First-principles data

r²SCAN+rVV10 run on amorphous Al33.6Y7.3B4.5O27.9N26.8 (remark: a learned potential made the glass) finished: longitudinal speed of sound = 7.68 km/s, transverse speed of sound = 4.19 km/s